Simulation summary

Compound & Symmetry & Case & Method & Remark & Result & experiment \\
\hline
Ca$_2$RhIr$_3$As$_4$ & P$\bar{4}$m2, tetragonal & - & r2SCAN & - & E$_{hull}$ 56 meV/atom; E$_{coh}$ per atom 4.96 eV per atom; N(E$_F$) 0.42 per eV per atom; bare electronic specific heat coefficient γ 10.0 mJ/(mol K²); theoretical density 9.76 g/cm^3; DFT+SOC formation energy -0.707 eV per atom & - \\
MgZn11Ga & C2/m & - & r2SCAN & - & E$_{hull}$ 61 meV/atom; E$_{coh}$ per atom 1.58 eV per atom; N(E$_F$) 0.24 per eV per atom; bare electronic specific heat coefficient γ 7.5 mJ/(mol K²); theoretical density 6.82 g/cm^3 & - \\
Pt$_2$SbTe & R3m, rhombohedral & - & r2SCAN+rVV10 & - & E$_{hull}$ 78 meV/atom; E$_{coh}$ per atom 4.71 eV per atom; N(E$_F$) 0.41 per eV per atom; bare electronic specific heat coefficient γ 3.84 mJ/(mol K²); theoretical density 11.83 g/cm^3; DFT+SOC formation energy -0.296 eV per atom & - \\
MoReS$_4$ & C2/m, monoclinic & freestanding sheet, 1 monolayer & PBEsol+DMFT & - & γ$_{el}$ 4.854 mJ/(mol K²) & - \\
ScPtAl & Pnma, orthorhombic & - & r2SCAN & - & entropy of lattice vibrations at 50 K 9.9 J/(mol K); entropy of lattice vibrations at 100 K 31.2 J/(mol K); entropy of lattice vibrations at 200 K 68.4 J/(mol K); entropy of lattice vibrations at 298 K 94.8 J/(mol K); entropy of lattice vibrations at 600 K 144.6 J/(mol K); entropy of lattice vibrations at 1000 K 182.4 J/(mol K) & - \\
Zn$_5$Te$_4$S & Imm2, orthorhombic & - & r2SCAN+rVV10 & - & entropy of lattice vibrations at 50 K 60 J/(mol K); entropy of lattice vibrations at 100 K 153 J/(mol K); entropy of lattice vibrations at 200 K 294 J/(mol K); entropy of lattice vibrations at 298 K 386 J/(mol K); entropy of lattice vibrations at 600 K 556 J/(mol K); entropy of lattice vibrations at 1000 K 683 J/(mol K) & - \\
Ba$_2$MoO$_5$ & Pna2$_1$, orthorhombic & - & r2SCAN & - & C$_V$,m at 50 K 43.2 J/(mol K); C$_V$,m at 100 K 86.4 J/(mol K); C$_V$,m at 200 K 136.0 J/(mol K); C$_V$,m at 298 K 160.8 J/(mol K); C$_V$,m at 600 K 187.2 J/(mol K); C$_V$,m at 1000 K 195.2 J/(mol K) & - \\
Cd$_2$SeTe & P3m1, trigonal & - & PET-OMAD-S (machine-learned potential) & - & softest optical mode frequency at q = 0 (negative if unstable) 29.33 1/cm; mean linear thermal expansivity at 300 K 5.920 10⁻⁶/K; basal-plane linear expansion coefficient α$_⊥$ at 300 K 10.19 10⁻⁶/K; linear thermal expansion coefficient parallel to the c axis at 300 K -2.620 10⁻⁶/K; mean Gruneisen parameter ⟨γ⟩ (300 K) 0.612; heat capacity at constant pressure (300 K) 97.24 J/(mol K) & - \\
Nb$_6$FeRh & Pm$\bar{3}$, cubic & - & r2SCAN & - & E$_{hull}$ 21 meV/atom; E$_{coh}$ per atom 6.24 eV per atom; N(E$_F$) 0.88 per eV per atom; bare electronic specific heat coefficient γ 16.56 mJ/(mol K²); theoretical density 8.82 g/cm^3 & - \\
Zr$_3$Rh$_2$Cu & P4/mmm, tetragonal & - & r2SCAN & - & E$_{hull}$ 63 meV/atom; E$_{coh}$ per atom 5.89 eV per atom; N(E$_F$) 0.76 per eV per atom; bare electronic specific heat coefficient γ 10.74 mJ/(mol K²); theoretical density 8.58 g/cm^3 & - \\
GeSi9 & Imm2 & - & r2SCAN & - & softest optical mode frequency at q = 0 (negative if unstable) 109.5 1/cm; mean linear thermal expansivity at 300 K 2.758 10⁻⁶/K; mean Gruneisen parameter ⟨γ⟩ (300 K) 0.481; heat capacity at constant pressure (300 K) 200.8 J/(mol K); standard entropy at 298.15 K 200.3 J/(mol K) & - \\
MgAl2Te4 & I-4 & - & r2SCAN+rVV10 & - & entropy of lattice vibrations at 50 K 45.5 J/(mol K); entropy of lattice vibrations at 100 K 106.4 J/(mol K); entropy of lattice vibrations at 200 K 197.4 J/(mol K); entropy of lattice vibrations at 298 K 260.4 J/(mol K); entropy of lattice vibrations at 600 K 377.3 J/(mol K); entropy of lattice vibrations at 1000 K 465.5 J/(mol K) & - \\
SrCuBi$_2$ & P4/nmm, tetragonal & - & r2SCAN+rVV10 & - & E$_{hull}$ 86 meV/atom; E$_{coh}$ per atom 3.25 eV per atom; N(E$_F$) 0.44 per eV per atom; bare electronic specific heat coefficient γ 4.16 mJ/(mol K²); theoretical density 8.56 g/cm^3; DFT+SOC formation energy -0.472 eV per atom & - \\
Ba$_2$Sr$_7$ & P$\bar{3}$m1, trigonal & - & r2SCAN & - & E$_{hull}$ 0.0 meV/atom; E$_{coh}$ per atom 1.87 eV per atom; N(E$_F$) 0.60 per eV per atom; bare electronic specific heat coefficient γ 12.69 mJ/(mol K²); theoretical density 2.80 g/cm^3 & - \\
TiNi12Si3 & P4/mmm & - & r2SCAN & - & E$_{hull}$ 5 meV/atom; E$_{coh}$ per atom 5.10 eV per atom; N(E$_F$) 0.46 per eV per atom; bare electronic specific heat coefficient γ 17.3 mJ/(mol K²); theoretical density 8.16 g/cm^3 & - \\
Y$_3$Ni$_2$Zn$_9$ & Immm, orthorhombic & - & r2SCAN+DMFT at 600 K with a fixed double counting & - & magnetic-ion character at the poorer band edge in DMFT, set to 0 if gapless or if a wide band determines the gap 0.00 %; electronic heat capacity coefficient by DMFT 22.8 mJ/(mol K²) & - \\
Ni$_2$Pd$_6$Au$_3$ & P$\bar{1}$, triclinic & - & r2SCAN & - & E$_{hull}$ 53 meV/atom; E$_{coh}$ per atom 4.03 eV per atom; N(E$_F$) 0.59 per eV per atom; bare electronic specific heat coefficient γ 15.4 mJ/(mol K²); theoretical density 13.5 g/cm^3; DFT+SOC formation energy -0.022 eV per atom & - \\
RhSn2 & Cmce & +2% uniaxial strain along [100] & PBEsol+DMFT & - & γ$_{el}$ 2.427 mJ/(mol K²) & - \\
Mn$_2$NiAuN & P4/mmm, tetragonal & - & r2SCAN & - & E$_{hull}$ 0.0 meV/atom; E$_{coh}$ per atom 4.30 eV per atom; N(E$_F$) 0.40 per eV per atom; bare electronic specific heat coefficient γ 4.65 mJ/(mol K²); theoretical density 10.19 g/cm^3; DFT+SOC formation energy -0.439 eV per atom & - \\
Mg$_2$RuGa & P6$_3$/mmc, hexagonal & - & PBEsol+DMFT & - & γ$_{el}$ 4.280 mJ/(mol K²) & - \\
Ti$_8$C$_5$ & R$\bar{3}$m, rhombohedral & - & r2SCAN+DMFT at 600 K with a fixed double counting & - & magnetic-ion character at the poorer band edge in DMFT, set to 0 if gapless or if a wide band determines the gap 0.00 %; electronic heat capacity coefficient by DMFT 6.9 mJ/(mol K²) & - \\
MgCr$_2$F$_{12}$ & P$\bar{1}$, triclinic & - & r2SCAN+U+rVV10 & - & entropy of lattice vibrations at 50 K 30 J/(mol K); entropy of lattice vibrations at 100 K 94 J/(mol K); entropy of lattice vibrations at 200 K 222 J/(mol K); entropy of lattice vibrations at 298 K 328 J/(mol K); entropy of lattice vibrations at 600 K 555 J/(mol K); entropy of lattice vibrations at 1000 K 738 J/(mol K) & - \\
YSc$_2$Ni & Cmcm, orthorhombic & - & r2SCAN & - & E$_{hull}$ 41 meV/atom; E$_{coh}$ per atom 4.42 eV per atom; N(E$_F$) 1.05 per eV per atom; bare electronic specific heat coefficient γ 9.92 mJ/(mol K²); theoretical density 4.35 g/cm^3 & - \\
Ti$_4$CSb$_2$ & I4/mmm, tetragonal & - & PBEsol+DMFT & - & γ$_{el}$ 21.791 mJ/(mol K²) & - \\
NbNi$_6$Ge & P$\bar{6}$m2, hexagonal & - & r2SCAN & - & E$_{hull}$ 88 meV/atom; E$_{coh}$ per atom 4.95 eV per atom; N(E$_F$) 0.35 per eV per atom; bare electronic specific heat coefficient γ 6.72 mJ/(mol K²); theoretical density 9.31 g/cm^3 & - \\
SrMg3Si3 & Cmcm & - & r2SCAN & - & E$_{hull}$ 4 meV/atom; E$_{coh}$ per atom 3.31 eV per atom; N(E$_F$) 0.15 per eV per atom; bare electronic specific heat coefficient γ 2.38 mJ/(mol K²); theoretical density 2.64 g/cm^3 & - \\
MgRuCuGa & F-43m & - & r2SCAN & - & E$_{hull}$ 102 meV/atom; E$_{coh}$ per atom 3.84 eV per atom; N(E$_F$) 0.41 per eV per atom; bare electronic specific heat coefficient γ 3.84 mJ/(mol K²); theoretical density 7.80 g/cm^3 & - \\
amorphous As32In5Se63 & - & - & r2SCAN+rVV10 & a learned potential made the glass & vibrational entropy S$_{vib}$ at 300 K 5.09 k_B per atom; zero-point energy (ZPE) 25.4 meV/atom & - \\
C15 LaRh2 & Fd-3m & - & r2SCAN with the coupling to phonons & - & electronic heat capacity coefficient calculated with r2SCAN, after any correction for spin-orbit interaction 3.93 mJ/(mol K²) & Sommerfeld coefficient 6.39 mJ/(mol K²) \\
TaAl & P-6m2 & - & r2SCAN & - & softest optical mode frequency at q = 0 (negative if unstable) 175.7 1/cm; mean linear thermal expansivity at 300 K 6.515 10⁻⁶/K; basal-plane linear expansion coefficient α$_⊥$ at 300 K 7.207 10⁻⁶/K; linear thermal expansion coefficient parallel to the c axis at 300 K 5.130 10⁻⁶/K; mean Gruneisen parameter ⟨γ⟩ (300 K) 1.433; heat capacity at constant pressure (300 K) 46.68 J/(mol K) & TaAl (phase not stated): linear thermal expansion coefficient 11.43 10⁻⁶/K \\
CuGaTiSe3 & Cmcm & - & r2SCAN & - & E$_{hull}$ 168 meV/atom; E$_{coh}$ per atom 3.88 eV per atom; N(E$_F$) 0.07 per eV per atom; bare electronic specific heat coefficient γ 1.02 mJ/(mol K²); theoretical density 5.68 g/cm^3 & - \\
IrPdGe$_2$ & Pmc2$_1$, orthorhombic & - & r2SCAN & - & E$_{hull}$ 0.0 meV/atom; E$_{coh}$ per atom 5.16 eV per atom; N(E$_F$) 0.16 per eV per atom; bare electronic specific heat coefficient γ 1.48 mJ/(mol K²); theoretical density 11.63 g/cm^3; DFT+SOC formation energy -0.401 eV per atom & - \\